Calculated properties

Formula  Symmetry  Theory  Result
(ClF2)(PF6)  P-1  r2SCAN+rVV10  net magnetic moment per f.u. 0.00 μB
Cs<sub>2</sub>LiAlAs<sub>2</sub>  #72  r2SCAN  total spin moment 0.00 μB/formula unit